At the r2SCAN meta-GGA level, CsHF (C2/m) (at 3 GPa) (remark: doubtful: two programs disagree under PBEsol) shows a shortest distance from H to its first shell of neighbours of 0.757 Å and a longest distance from H to its first shell of neighbours of 0.757 Å.